First-principles data

With r2SCAN, we obtain for orthorhombic AgCu3Al8 (C222, no. 21) a conventional cell volume (Z = 2) of 363.2 Å³.
Calculations on orthorhombic CsNbTeO6 (Imma, no. 74) with PBE yield a conventional cell volume (Z = 4) of 570.6 Å³.
Calculations on rhombohedral CaTiN2 (R-3m, no. 166) with LDA yield a cell volume V (hexagonal axes) of 131.9 Å³ and a number of atoms in the cell of 12.
Calculations on orthorhombic RbNa2H3 (Immm, no. 71) with HSE06 yield a conventional cell volume (Z = 2) of 221.8 Å³.
Calculations on rhombohedral Ga5Al3As8 (R3m, no. 160) with PET-OMAD-S (machine-learned potential) yield a unit-cell volume (hexagonal axes, 48 atoms) of 1094 Å³ and a volume per atom of 22.79 Å³.
Calculations on L12 Fe3Ni (Pm-3m) with MACE-MPA-0 (machine-learned potential) yield a volume of the unit cell (4 atoms) of 46.31 Å³ and a volume per atom of 11.58 Å³.
Calculations on orthorhombic Tl2Nb2O7 (Ima2, no. 46) with r2SCAN yield a volume of the conventional unit cell (44 atoms) of 612.0 Å³.
Calculations on orthorhombic GdScS3 (Pnma, no. 62) with r2SCAN+rVV10 yield a unit cell volume (Z = 4) of 426.0 Å³.
Calculations on half-Heusler LiAuSb with PBE yield a cell volume V (12 atoms) of 266.0 Å³ and a volume per atom of 22.17 Å³.
With vdW-DF-C09, we obtain for orthorhombic Pt3Rh2CuAl6 (Cmmm, no. 65) a volume of the unit cell of 334.1 Å³, a number of formula units Z of 2 and a volume per atom of 13.92 Å³.
With r2SCAN+rVV10, we obtain for HSCl7 (P-1) a unit cell volume of 474.5 Å³, a number of formula units Z of 2 and a volume per atom of 26.36 Å³.
With SevenNet-0 (machine-learned potential), we obtain for Sr2HfSnO6 (P4/mmm) a volume of the unit cell of 140.5 Å³, a number of atoms in the cell of 10 and a volume per atom of 14.05 Å³.
With r2SCAN, we obtain for Li3Sc5O8 (R-3m) a unit cell volume (hexagonal axes) of 493.4 Å³ and a number of formula units Z of 3.
With PET-MAD-S 1.6 (machine-learned potential), we obtain for Nb2InC (R3m) a volume of the conventional unit cell (hexagonal axes) of 189.7 Å³ and a number of formula units Z of 3.
Calculations on Hf2NbP2N (R3m) with r2SCAN yield a unit cell volume (hexagonal axes) of 271.4 Å³, a number of atoms in the cell of 18 and a volume per atom of 15.08 Å³.
Calculations on tetragonal CsY3Ru8Ge4Si2As2 (P4/mmm, no. 123) with r2SCAN yield a conventional cell volume of 383.8 Å³, a number of atoms in the cell of 20 and a volume per atom of 19.19 Å³.